DFT results

With r²SCAN+rVV10 with HSE06 band edges, we obtain for the CuI(110) (F-43m)/ZrSe<sub>3</sub>(001) (P2<sub>1</sub>/m) interface a valence band lineup (film measured from the substrate) of 0.68 eV and a conduction band lineup (film measured from the substrate) of 2.29 eV.
Calculations on the Ag<sub>2</sub>SO<sub>4</sub>(001) (Fddd)/PbClF(001) (P4/nmm) interface with r²SCAN+rVV10 with HSE06 band edges yield a valence band lineup (film measured from the substrate) of 1.17 eV.
Calculations on the BaAu<sub>2</sub>P<sub>4</sub>(011) (Fddd)/ZrSe<sub>2</sub>(0001) (P-3m1) interface with r²SCAN+rVV10 with HSE06 band edges yield a valence band lineup (film measured from the substrate) of 0.440 eV and a conduction band lineup (film measured from the substrate) of 0.361 eV.
With r²SCAN+rVV10 with HSE06 band edges, we obtain for the RbI(110) (Fm-3m)/K<sub>3</sub>As(0001) (P6<sub>3</sub>/mmc) interface a valence band lineup (film measured from the substrate) of -3.32 eV and a conduction band lineup (film measured from the substrate) of 0.558 eV.
With r²SCAN+rVV10 with HSE06 band edges, we obtain for the InN(10-10) (P6<sub>3</sub>mc)/ThO<sub>2</sub>(111) (Fm-3m) interface a valence band lineup (film measured from the substrate) of 1.78 eV and a conduction band lineup (film measured from the substrate) of -3.57 eV.
Calculations on Immm Na2PtO2(001) on Pn-3m Ag2O(100) with r²SCAN+rVV10 with HSE06 band edges yield a valence band lineup (film measured from the substrate) of 0.09 eV and a conduction band lineup (film measured from the substrate) of 2.25 eV.
Calculations on the CaS(100) (Fm-3m)/CaZn<sub>2</sub>As<sub>2</sub>(10-11) (P-3m1) interface with r²SCAN+rVV10 with HSE06 band edges yield a valence band lineup (film measured from the substrate) of -2.34 eV and a conduction band lineup (film measured from the substrate) of -0.16 eV.
With r²SCAN+rVV10 with HSE06 band edges, we obtain for the CdS(11-20) (P6<sub>3</sub>mc)/CaIr<sub>2</sub>P<sub>2</sub>(10-10) (P3<sub>2</sub>21) interface a valence band lineup (film measured from the substrate) of -1.43 eV and a conduction band lineup (film measured from the substrate) of 0.09 eV.
Calculations on P42/mnm GeO2(110) on P63/mmc AgAlO2(10-10) with r²SCAN+rVV10 with HSE06 band edges yield a valence band lineup (film measured from the substrate) of -2.87 eV and a conduction band lineup (film measured from the substrate) of -2.00 eV.
Calculations on F-43m AlAs(110) on Pmc21 ScAlN2(110) [wurtzite (10-10)] with r²SCAN+rVV10 with HSE06 band edges yield a valence band lineup (film measured from the substrate) of 1.48 eV and a conduction band lineup (film measured from the substrate) of -0.748 eV.
Calculations on Pnma CaZrO3(010) on Fd-3m Si(110) with r²SCAN+rVV10 with HSE06 band edges yield a valence band lineup (film measured from the substrate) of -3.72 eV and a conduction band lineup (film measured from the substrate) of 0.802 eV.
Calculations on the MoO<sub>3</sub>(100) (Pnma)/LaOF(101) (P4/nmm) interface with r²SCAN+rVV10 with HSE06 band edges yield a valence band lineup (film measured from the substrate) of -2.68 eV and a conduction band lineup (film measured from the substrate) of -5.87 eV.
Calculations on the BaZrO<sub>3</sub>(110) (Pm-3m)/MgTe<sub>2</sub>(110) (Pa-3) interface with r²SCAN+rVV10 with HSE06 band edges yield a valence band lineup (film measured from the substrate) of -2.39 eV and a conduction band lineup (film measured from the substrate) of 0.549 eV.
With r²SCAN+rVV10 with HSE06 band edges, we obtain for the KMgF<sub>3</sub>(100) (Pm-3m)/ZrO<sub>2</sub>(001) (P4<sub>2</sub>/nmc) interface a valence band lineup (film measured from the substrate) of -2.04 eV and a conduction band lineup (film measured from the substrate) of 2.07 eV.
Calculations on Fd-3m ZnAl2O4(111) on Pbcm PbO(100) with r²SCAN+rVV10 with HSE06 band edges yield a valence band lineup (film measured from the substrate) of -0.617 eV and a conduction band lineup (film measured from the substrate) of 2.52 eV.
With r²SCAN+rVV10 with HSE06 band edges, we obtain for the ZnS(110) (F-43m)/RbDyS<sub>2</sub>(10-11) (R-3m) interface (remark: 4f levels left out) a valence band lineup (film measured from the substrate) of 0.10 eV and a conduction band lineup (film measured from the substrate) of 0.36 eV.
With r²SCAN+rVV10 with HSE06 band edges, we obtain for P63mc CdS(11-20) on P213 RuGe(100) a valence band lineup (film measured from the substrate) of -1.28 eV and a conduction band lineup (film measured from the substrate) of 0.37 eV.
With r²SCAN+rVV10 with HSE06 band edges, we obtain for the InGaSb<sub>2</sub>(100) (P-4m2) [zincblende (110)]/K<sub>2</sub>S(111) (Fm-3m) interface a valence band lineup (film measured from the substrate) of 0.34 eV and a conduction band lineup (film measured from the substrate) of -2.90 eV.
With r²SCAN+rVV10 with HSE06 band edges, we obtain for the Ba<sub>2</sub>HfS<sub>4</sub>(001) (I4/mmm)/CaMoO<sub>4</sub>(101) (I4<sub>1</sub>/a) interface a valence band lineup (film measured from the substrate) of 2.46 eV and a conduction band lineup (film measured from the substrate) of -0.74 eV.
With r²SCAN+rVV10 with HSE06 band edges, we obtain for the Al<sub>2</sub>O<sub>3</sub>(0001) (R-3c)/Te<sub>4</sub>O<sub>9</sub>(0001) (R-3) interface a valence band lineup (film measured from the substrate) of 0.56 eV and a conduction band lineup (film measured from the substrate) of 5.13 eV.
With r²SCAN+rVV10 with HSE06 band edges, we obtain for Fm-3m AgBr(100) on P4/nmm BaHfN2(001) a valence band lineup (film measured from the substrate) of 0.650 eV and a conduction band lineup (film measured from the substrate) of 0.452 eV.
With r²SCAN+rVV10 with HSE06 band edges, we obtain for the KPrO<sub>2</sub>(10-14) (R-3m)/RbNdO<sub>2</sub>(10-14) (R-3m) interface (remark: 4f levels left out) a valence band lineup (film measured from the substrate) of 0.0294 eV and a conduction band lineup (film measured from the substrate) of 0.265 eV.
With r²SCAN+rVV10 with HSE06 band edges, we obtain for the BaMg<sub>2</sub>P<sub>2</sub>(0001) (P-3m1)/La<sub>2</sub>O<sub>3</sub>(0001) (P-3m1) interface a valence band lineup (film measured from the substrate) of 2.22 eV and a conduction band lineup (film measured from the substrate) of -1.30 eV.
Calculations on C2/m As2Te3(001) on C2/c LuNbO4(110) with r²SCAN+rVV10 with HSE06 band edges yield a valence band lineup (film measured from the substrate) of 2.61 eV and a conduction band lineup (film measured from the substrate) of -1.93 eV.
Calculations on the RuSi(100) (P2<sub>1</sub>3)/Sr<sub>4</sub>As<sub>2</sub>O(001) (I4/mmm) interface with r²SCAN+rVV10 with HSE06 band edges yield a valence band lineup (film measured from the substrate) of 0.457 eV and a conduction band lineup (film measured from the substrate) of -0.595 eV.
Calculations on the CaGe<sub>2</sub>O<sub>5</sub>(010) (P-1)/MgSe(100) (Fm-3m) interface with r²SCAN+rVV10 with HSE06 band edges yield a valence band lineup (film measured from the substrate) of -3.44 eV and a conduction band lineup (film measured from the substrate) of -1.30 eV.
With r²SCAN+rVV10 with HSE06 band edges, we obtain for the Y<sub>2</sub>SiO<sub>5</sub>(10-1) (C2/c)/ZnF<sub>2</sub>(110) (P4<sub>2</sub>/mnm) interface a valence band lineup (film measured from the substrate) of 1.95 eV and a conduction band lineup (film measured from the substrate) of 2.35 eV.
Calculations on the InP(110) (F-43m)/CuAlSe<sub>2</sub>(101) (I-42d) interface with r²SCAN+rVV10 with HSE06 band edges yield a valence band lineup (film measured from the substrate) of 0.0430 eV and a conduction band lineup (film measured from the substrate) of -0.885 eV.
With r²SCAN+rVV10 with HSE06 band edges, we obtain for the LaOCl(001) (P4/nmm)/MgB<sub>7</sub>(010) (Imma) interface a valence band lineup (film measured from the substrate) of -3.43 eV and a conduction band lineup (film measured from the substrate) of 0.0148 eV.
With r²SCAN+rVV10 with HSE06 band edges, we obtain for the GaAs(110) (F-43m)/Si(110) (Fd-3m) interface a valence band lineup (film measured from the substrate) of 0.165 eV and a conduction band lineup (film measured from the substrate) of 0.355 eV. When the interface of Si with GaAs is measured, the valence band offset is 0.05 eV (Si's edge is the higher, photoemission) and the conduction band offset is 0.19 eV (in size, (110) face, amorphous Si on GaAs(110), photoemission).
Calculations on F-43m CuI(110) on P-4m2 AlInAs2(112) [zincblende (110)], fit 2 with r²SCAN+rVV10 with HSE06 band edges (remark: not checked against measurements) yield a valence band lineup (film measured from the substrate) of -0.23 eV and a conduction band lineup (film measured from the substrate) of 0.93 eV.
Calculations on I-42d CuInS2(110) on I-42d ZnGeP2(110) with r²SCAN+rVV10 with HSE06 band edges (remark: not checked against measurements) yield a valence band lineup (film measured from the substrate) of -0.23 eV and a conduction band lineup (film measured from the substrate) of -0.91 eV.